Crystal; Space group; Method; Mean interlayer d-spacing [Å]
NaBiCl4; C2/m; PBE+D3(BJ); 5.762
monoclinic TeCrO6; Pm, no. 6; PBE+D3(BJ); 4.882